{"formula": "trigonal PbGe₇", "sg": "No. 156", "xc": "PBEsol", "volume of the conventional unit cell (Z = 1) [Å³]": 198.3, "volume per atom [Å³]": 24.79}